Simulation summary

r2SCAN+U predicts that Ba<sub>16</sub>Co<sub>15</sub>CrO<sub>48</sub> (P-1, triclinic) has a bulk modulus B of 92 GPa. r2SCAN meta-GGA gives Sr<sub>3</sub>Pt<sub>4</sub>Ge<sub>2</sub> (C2/m, monoclinic) a bulk modulus B of 70 GPa. HSE06 hybrid DFT predicts that TaNb (Fd-3m) has a bulk modulus B of 189 GPa. PET-OMat-S (machine-learned potential) gives Fe<sub>2</sub>CoPtNi<sub>2</sub> (P4mm, tetragonal) a bulk modulus B of 173 GPa.